Calculated properties

Formula & Space group & Method & Remark & Bulk over shear modulus & Longitudinal sound speed [km/s] & Transverse sound speed [km/s] & Mean sound speed [km/s] & Debye temperature [K] & Minimum lattice thermal conductivity [W/(m K)] \\
\hline
Ca3ZnMnO6 & R-3c & r²SCAN+U & - & 1.80 & 7.33 & 4.14 & 4.60 & 606 & 1.7 \\
Nb5Zn & P4/mmm & DFT-r2SCAN & metallic, and in good metals electrons carry most of the heat & 4.24 & 5.11 & 2.17 & 2.45 & 282 & 0.78 \\
triclinic C$_{31}$H$_{32}$BrN$_3$O$_3$ & #1 & r²SCAN+rVV10 & - & 4.03 & 3.26 & 1.41 & 1.59 & 225 & 0.77 \\
cubic Ho$_5$Mg$_{24}$ & #217 & DFT-r2SCAN & metallic, and in good metals electrons carry most of the heat & 1.76 & 4.73 & 2.69 & 2.99 & 307 & 0.67 \\
Mn3(P2O7)2 & P-1 & r²SCAN+U & - & 1.48 & 4.66 & 2.78 & 3.07 & 388 & 1.0 \\
monoclinic Fe$_2$TaS$_3$ & #11 & r²SCAN+rVV10 & metallic, and in good metals electrons carry most of the heat & 1.71 & 3.45 & 1.98 & 2.20 & 249 & 0.60 \\
ZrCoNi & Imma & DFT-r2SCAN & metallic, and in good metals electrons carry most of the heat & 2.34 & 5.57 & 2.91 & 3.25 & 403 & 1.1 \\
Sc2ZrSnN & P4/mmm & DFT-r2SCAN & metallic, and in good metals electrons carry most of the heat & 2.35 & 5.84 & 3.04 & 3.41 & 388 & 0.97 \\
Sr3FeRhO6 & R-3c & r²SCAN+U & - & 1.86 & 6.08 & 3.40 & 3.79 & 476 & 1.3 \\
Mn(H2SO4)2(HSO4)2 & P21/c & r²SCAN+U+rVV10 & - & 1.50 & 4.03 & 2.40 & 2.65 & 357 & 1.0 \\
monoclinic Ca$_2$InBiSb & #11 & r²SCAN+rVV10 & metallic, and in good metals electrons carry most of the heat & 1.86 & 3.60 & 2.01 & 2.24 & 213 & 0.43 \\
orthorhombic PrPtAl & #62 & DFT-r2SCAN & metallic, and in good metals electrons carry most of the heat & 3.75 & 3.90 & 1.73 & 1.95 & 210 & 0.53 \\
orthorhombic NiGa$_2$O$_4$ (nickel gallium oxide) & #74 & r²SCAN+U & - & 2.26 & 7.39 & 3.90 & 4.36 & 600 & 1.8 \\
LaPd4Pt2 & I4/mmm & DFT-r2SCAN & metallic, and in good metals electrons carry most of the heat & 3.53 & 4.17 & 1.89 & 2.13 & 245 & 0.66 \\
Ba2Ti6O11N2 & Cm & DFT-r2SCAN & - & 1.96 & 7.18 & 3.96 & 4.41 & 561 & 1.5 \\
rhombohedral CdGaPS & #160 & DFT-r2SCAN & - & 2.11 & 5.11 & 2.75 & 3.08 & 324 & 0.74 \\